DFT results

CoPtRh2 in P4/mmm by r2SCAN meta-GGA => magnetic moment 0.86 Bohr magnetons per atom
Mg2S3Sr in P-3m1, V_S defect, Wyck. 1b, frac. coords. 0 0 0.5 by r²SCAN with HSE06 band edges (remark: further charges may be stable) => (2+/+) charge transition level above the VBM 2.36 eV, (2+/+) charge transition level below the CBM 1.18 eV, (+/0) charge transition level above the VBM 2.78 eV, (+/0) charge transition level below the CBM 0.75 eV
Ba2LaO6Ta in R-3 by HSEsol+SOC => calculated smallest valence-to-conduction band gap at the same k-point 5.212 eV
Mg10Ni5O21Sc4 in C2/m by HSE06 hybrid DFT => E_form -2.66 eV per atom
F6Ni2Zn in P42/mnm by r²SCAN+U and HSE06 => wavenumber of the highest-lying longitudinal polar phonon 540 cm^-1
Pd on Ga2AsSb(001) by r²SCAN with HSE06 band edges (remark: this method failed a lab check: a barrier's change between two contacts on one III–V crystal; this method failed a lab check: a barrier's change between two nitrides or other such compounds on Si or Ge) => Schottky barrier height for electrons 0.218 eV, Schottky barrier height for holes 0.194 eV
BaF4OTi in Pbcm, Ba 3d level, reference: barium, in space group 229 by r2SCAN meta-GGA => binding energy relative to the valence band maximum 777.73 eV, BE shift -2.77 eV, initial-state contribution to the binding energy shift -5.35 eV, final-state relaxation component of ΔBE 2.57 eV
Cd2SSe2Zn in P3m1 by r2SCAN meta-GGA (remark: without LO-TO splitting) => highest phonon wavenumber at q = 0 (without LO–TO splitting) 240 cm^-1
Ca6O2SiSn in P4/mmm, +2.4% biaxial strain parallel to (110), zero out-of-plane strain by DFT (PBEsol) => E_strain 10.35 meV/atom, average in-plane normal stress (+ tensile, − compressive) 3.250 GPa
AgAs3Sn2 in Cc, negative charge carriers (e⁻) by r²SCAN with spin–orbit coupling (remark: The undoped crystal's own electrons and holes change the coefficient by 10 μV/K or more up to 10¹⁹ per cm³ at 300 K, up to 10²⁰ at 600 K and up to 10²⁰ at 900 K, and the second set's often at heavier doping and lower temperature too. Those values, of which some even have their sign reversed, hang on the overlap, and on giving electrons and holes the same relaxation time. r2SCAN can close a real gap. HSE06 gives these bands a gap of 0.04 eV) => S (300 K, doping 1e+18 cm⁻³) 10 μV/K, S (300 K, doping 1e+19 cm⁻³) -36 μV/K, S (300 K, doping 1e+20 cm⁻³) -72 μV/K, S (300 K, doping 1e+21 cm⁻³) -25 μV/K
Zr2CoIr3In2 in C222 by HSE06 hybrid DFT => min. optical phonon freq. at Γ (imag. as negative) 62.70 cm^-1
IrPt2Rh in I-4m2 by r2SCAN meta-GGA => reflectivity (450 nm) 76 %, reflectivity (550 nm) 79 %, reflectivity (633 nm) 79 %, reflectivity (650 nm) 80 %
CdPd2Yb2 in P4/mbm by r2SCAN meta-GGA => calculated VBM–CBM gap 0.00 eV
CeCu2Rb2Se4 in C2/m by r²SCAN+rVV10 => ΔE_hull 0.0 meV/atom, cohesive energy 4.06 eV per atom, ρ 5.34 g cm⁻³
Al2AsGeK in P2/m by r²SCAN+rVV10 => E_form -0.44 eV per atom
BaFe2(P2O7)2 in P-1, at 300 K by r²SCAN+U => lattice thermal conductivity (kL) 3.1 W m⁻¹ K⁻¹, isotopically pure lattice thermal conductivity 3.1 W m⁻¹ K⁻¹, phonon thermal conductivity for a grain size of 100 nm 2.3 W m⁻¹ K⁻¹, lattice thermal diffusivity 1.6 mm²/s, CV per unit volume 1.99 MJ/(m³ K), heat-capacity-weighted anharmonic phonon linewidth as a percentage of frequency 1.6